{"formula": "Zr6FeAu2", "sg": "P-62m, hexagonal", "xc": "DFT-r2SCAN", "E_form [eV atom⁻¹]": -0.28}